DFT results

Q: What does r²SCAN give for Co1 Cu2 Ni3 in P2/m, no. 10?
A: The formation energy is 0.05 eV/atom.

Task: estimate the r2SCAN+rVV10 result for Fm-3m ScS(100) on Cmc21 Y3GaO6(110) (remark: this method failed a lab check: work of separation).
Answer: work of separation 1.02 J/m²

Task: estimate the r²SCAN result for La1 N3 Zn3 in P6$_3$/mmc, no. 194.
Answer: mean phonon frequency (La) 141 cm-1, mean phonon frequency (Zn) 158 cm-1 and mean phonon frequency (N) 427 cm-1

Task: estimate the r2SCAN+rVV10 result for amorphous As27Ge5Se68 (remark: a learned potential made the glass; this method failed its lab check; its conductivities tend to be low).
Answer: Allen-Feldman thermal conductivity (100 K) 0.125 W/(m K), Allen-Feldman thermal conductivity (150 K) 0.133 W/(m K), Allen-Feldman thermal conductivity (200 K) 0.136 W/(m K), Allen-Feldman thermal conductivity (250 K) 0.138 W/(m K), Allen-Feldman thermal conductivity (400 K) 0.140 W/(m K) and Allen-Feldman thermal conductivity (500 K) 0.140 W/(m K)

Task: estimate the SevenNet-l3i5 (machine-learned potential) result for Ta5 Ti1 in P2/m, no. 10.
Answer: volume 18.1 Å³/atom

Q: What does r²SCAN give for Li2 Mg1 Si1 in P$\bar{4}$3m, no. 215?
A: The shear modulus is 43 GPa and the Young's modulus is 98 GPa.

Q: What does r²SCAN give for chlorine substituting for carbon adjacent to a carbon self-interstitial in 4H-silicon carbide in P6$_3$mc, no. 186 (remark: Cl_C–C_i(-1) has rearranged away from the named sites)?
A: The binding energy (positive if they attract) (Cl_C(0) + C_i(-1) → Cl_C–C_i(-1)) is 3.35 eV.

Task: estimate the HSE result for ZnBe2Te3 in Cmc21.
Answer: calculated least direct gap 3.03 eV

Task: estimate the r²SCAN result for Al3 Hf1 Zr12 in P4/mmm, no. 123.
Answer: states at the Fermi level 0.97 per eV per atom

Q: What does PET-OMAD-S (machine-learned potential) give for PbGe8Si3 in P3m1?
A: The lowest optical phonon at the zone centre (negative if imaginary) is 28.32 cm⁻¹.

Q: What does r²SCAN give for Fe1 Hf1 Mn1 Zr1 in F$\bar{4}$3m, no. 216?
A: The wavelength (dip in reflectance) is 600 nm and the reflectance (dip in reflectance) is 39 %.

Q: What does r2SCAN+U+rVV10 give for Fr2 I4 Ni1 in P2$_1$/m, no. 11?
A: The largest spin moment within a sphere is 1.59 μB.

Task: estimate the r²SCAN result for Mg2PbZnTe4 in Pm.
Answer: volume 34.1 Å³/atom

Task: estimate the r2SCAN+rVV10 shifted to the HSE06 gap result for C8H7NO2S in P21/c.
Answer: refractive index at 589 nm (at 23° from c) 1.67, refractive index at 589 nm (at 20° from a) 1.86 and refractive index at 589 nm (along b) 1.90

Q: What does PBEsol+DMFT give for Ba1 Fe1 Mn1 P2 in I$\bar{4}$m2, no. 119?
A: The calculated band gap is 0.00 eV.

Q: What does r²SCAN give for Ca122 in I4/mmm, no. 139?
A: The formation energy is -0.58 eV/atom.